Simulation summary

Q: What does rev-vdW-DF2 give for rhombohedral Pb2Sb2Sr (R-3m, No. 166)?
A: The unit-cell volume (hexagonal axes, Z = 3) is 522.6 Å³.

Task: estimate the r2SCAN meta-GGA result for orthorhombic B2NiW (Cmcm, No. 63).
Answer: unit-cell volume 144.8 Å³, number of formula units Z 4 and volume per atom 9.050 Å³

Task: estimate the HSE06 hybrid DFT result for orthorhombic Al2GeO5 (Cmcm, No. 63).
Answer: unit-cell volume 314.2 Å³ and number of atoms in the cell 32

Q: What does rev-vdW-DF2 give for orthorhombic ordered WS0.5Se1.5 (Pmn21, No. 31)?
A: The unit-cell volume (12 atoms) is 239.9 Å³.

Q: What does DFT-LDA give for FeSi-type RuSi (P213)?
A: The unit-cell volume is 102.2 Å³ and the number of formula units Z is 4.

Task: estimate the GFN1-xTB (tight binding) result for cubic Pt (Fm-3m, No. 225).
Answer: unit-cell volume 69.10 Å³ and number of atoms in the cell 4

Q: What does r²SCAN+rVV10 give for monoclinic CsCuHfSe2Te (P21/m, No. 11)?
A: The unit-cell volume is 337.9 Å³, the number of atoms in the cell is 12 and the volume per atom is 28.16 Å³.

Task: estimate the r²SCAN+D4 result for monoclinic N2O2S2Se (P21, No. 4).
Answer: unit-cell volume (14 atoms) 245.8 Å³ and volume per atom 17.56 Å³

Q: What does r2SCAN meta-GGA give for trigonal BeGa2N2 (P3m1, No. 156)?
A: The unit-cell volume (5 atoms) is 54.70 Å³.

Task: estimate the r2SCAN meta-GGA result for Pb2Be4S3Se3 (P3m1).
Answer: unit-cell volume (12 atoms) 254.8 Å³

Q: What does DFT (PBE) give for tetragonal ordered Ba0.5Sr0.5O (P4/mmm, No. 123)?
A: The unit-cell volume (4 atoms) is 81.31 Å³.

Task: estimate the r²SCAN+rVV10 result for monoclinic As3MoRbRe2 (Pm, No. 6).
Answer: unit-cell volume (Z = 2) 334.2 Å³ and volume per atom 23.87 Å³

Q: What does rev-vdW-DF2 give for orthorhombic MgO4Sn2Zn (Pmm2, No. 25)?
A: The unit-cell volume is 145.9 Å³, the number of atoms in the cell is 8 and the volume per atom is 18.24 Å³.

Q: What does r²SCAN+rVV10 give for tetragonal BiTl (P4/mmm, No. 123)?
A: The unit-cell volume is 61.84 Å³ and the number of formula units Z is 1.

Q: What does DFT (PBEsol) give for tetragonal In8Sn (I4/mmm, No. 139)?
A: The unit-cell volume is 457.3 Å³, the number of atoms in the cell is 18 and the volume per atom is 25.41 Å³.

Task: estimate the DFT (PBEsol) result for cubic BN.
Answer: unit-cell volume 46.94 Å³ and number of atoms in the cell 8

Q: What does r2SCAN meta-GGA give for tetragonal CrMg8Pd40Sb7 (I4/mmm, No. 139)?
A: The unit-cell volume is 1877 Å³, the number of atoms in the cell is 112 and the volume per atom is 16.76 Å³.

Q: What does MACE-MPA-0 (machine-learned potential) give for orthorhombic B4C2Cu3RhY2 (C222, No. 21)?
A: The unit-cell volume (Z = 2) is 278.0 Å³.

Task: estimate the MACE-MPA-0 (machine-learned potential) result for hexagonal Mn2N (P63/mmc, No. 194).
Answer: unit-cell volume (Z = 2) 55.64 Å³ and volume per atom 9.273 Å³

Q: What does DFT (PBEsol) give for trigonal As2CaZn2 (P-3m1, No. 164)?
A: The unit-cell volume is 101.9 Å³ and the number of atoms in the cell is 5.

Task: estimate the r²SCAN50 result for CsRbH2BrCl3 (C2).
Answer: unit-cell volume (16 atoms) 469.8 Å³

Task: estimate the r2SCAN meta-GGA result for orthorhombic As3MoTaW (Amm2, No. 38).
Answer: unit-cell volume (12 atoms) 199.3 Å³

Task: estimate the r2SCAN meta-GGA result for rhombohedral Ni3Se2Tl2 (R-3m, No. 166).
Answer: unit-cell volume (hexagonal axes) 386.8 Å³ and number of formula units Z 3

Q: What does DFT (PBE) give for monoclinic Al2As6Ga3In (C2, No. 5)?
A: The unit-cell volume is 591.7 Å³ and the number of atoms in the cell is 24.